crystal & space group & functional & PBEsol volume at 300 K including vibrational effects [A^3/atom] \\
\hline
BaTaNbO6 & P3 & PBEsol, at 300 K with vibrations & 15.47 \\
Sm3InC & Pm-3m & PBEsol, at 300 K with vibrations & 24.96 \\
Ir5Zn2GeB2 & P4/mbm & PBEsol, at 300 K with vibrations & 12.69 \\
PrOsC2 & Amm2 & PBEsol, at 300 K with vibrations & 14.86 \\